According to WC, TiMoC (P31m) has a volume of the unit cell (9 atoms) of 110.9 Å³.
At the PBEsol level, cubic lead titanium oxide (Pm-3m) shows a volume of the unit cell (5 atoms) of 60.39 Å³.